First-principles data

HSE06 hybrid DFT predicts that Ti2Pd2GeSi [Pmc21] has a cell volume V of 179.5 Å³ and a number of formula units Z of 2.